Calculated properties

[HSE06 + SOC] ZnGaAsS [R3m], mobile electrons: 300 K Seebeck coefficient when doped to 1e+18 carriers per cubic centimeter = -243 uV/K, 300 K Seebeck coefficient when doped to 1e+19 carriers per cubic centimeter = -88 uV/K, 300 K Seebeck coefficient when doped to 1e+20 carriers per cubic centimeter = -37 uV/K
[r2SCAN+rVV10] CaAg2GeBr6 [C2/c]: ⟨q_Bader⟩(Ag) = 0.49 e, ⟨q_Bader⟩(Ca) = 1.56 e, ⟨q_Bader⟩(Ge) = 1.01 e, ⟨q_Bader⟩(Br) = -0.59 e